Calculated properties

Compound & Space group & Case & Functional & Remark & Result \\
\hline
CaMn$_{2}$Sb$_{2}$ & P2$_{1}$/m, #11 & lattice fixed to that of CaMn$_{2}$Bi$_{2}$ & HSE06 hybrid DFT & doubtful: it relaxed to a cell whose proportions differ from the given one's by over 8% & calculated band gap 0.00 eV \\
Yb$_{2}$MgF$_{6}$ & Cmce, #64 & - & r2SCAN meta-GGA & - & calculated band gap 0.00 eV \\
Pr$_{3}$OsO$_{7}$ & Cmcm, #63 & (101) surface plane, top layer O, then O and O, from the bulk band edges & r2SCAN meta-GGA & 4f levels left out & E$_{vac}$ − E$_{CBM}$ 3.92 eV \\
CuSe$_{2}$ & Pnnm, #58 & - & r2SCAN meta-GGA & - & elastic tensor component C$_{44}$ 29.5 GPa; elastic tensor component C$_{55}$ 17.0 GPa; elastic tensor component C$_{66}$ 43.8 GPa \\
TlAgNpCl$_{6}$ & P-31c, #163 & - & r²SCAN+rVV10 & - & effective DOS N$_{v}$ (T = 300 K) 8.7e+19 per cm³; energy separation to the next valence band of the same spin 0.00 eV; absolute energy difference between the majority- and minority-spin VBMs 0.09 eV \\
Cs$_{2}$Ni$_{3}$Se$_{4}$ & Fmmm, #69 & - & r²SCAN and r²SCAN+rVV10 & - & wavenumber of the highest-lying longitudinal polar phonon 302 cm-1 \\
elpasolite Cs$_{2}$LiYBr$_{6}$ & - & - & r²SCAN+rVV10 & - & electric field gradient V$_{zz}$ at Cs 0.00 ×10²¹ V/m²; electric field gradient V$_{zz}$ at Li 0.00 ×10²¹ V/m²; electric field gradient V$_{zz}$ at Y 0.00 ×10²¹ V/m²; electric field gradient V$_{zz}$ at Br 10.0 ×10²¹ V/m²; η$_{Q}$(Br) 0.00; magnitude of C$_{Q}$(Br) 74.8 MHz \\
zinc-blende MgSe & F-43m & - & r²SCAN+rVV10 and r²SCAN & - & Froehlich coupling parameter of the electron polaron 0.697; conduction-band polaron binding energy 30 meV; electron effective mass including polaronic renormalisation 0.24 m_0; hole polaron coupling constant (Froehlich alpha) 1.82; polaronic binding energy of a hole 80 meV; hole-polaron mass m$_{pol}$ 2.1 m_0 \\
Ca$_{3}$Mg$_{2}$V$_{3}$O$_{12}$ & I4$_{1}$/acd, #142 & - & r²SCAN+U & - & elastic tensor component C$_{11}$ 215 GPa; elastic tensor component C$_{12}$ 71.4 GPa; elastic tensor component C$_{13}$ 66.0 GPa; elastic tensor component C$_{33}$ 216 GPa; elastic tensor component C$_{44}$ 54.5 GPa; elastic tensor component C$_{66}$ 56.6 GPa \\
MgY$_{2}$Ag & - & film with its surfaces parallel to the (110) planes, ≈10-Å-thick layer & HSE06 hybrid DFT & - & calculated band gap 0.00 eV \\
Sr$_{3}$Pt$_{7}$Sn$_{2}$ & R-3m, #166 & - & r2SCAN meta-GGA & - & average Bader charge of Sr 1.40 e; average Bader charge of Pt -0.79 e; average Bader charge of Sn 0.66 e \\
Sc3PS2 & Immm & - & r2SCAN meta-GGA & - & electric field gradient V$_{zz}$ at P 0.79 ×10²¹ V/m²; η$_{Q}$(P) 0.31; electric field gradient V$_{zz}$ at S -0.66 ×10²¹ V/m²; η$_{Q}$(S) 0.04; magnitude of C$_{Q}$(S) 1.11 MHz; highest S NQR frequency 0.556 MHz \\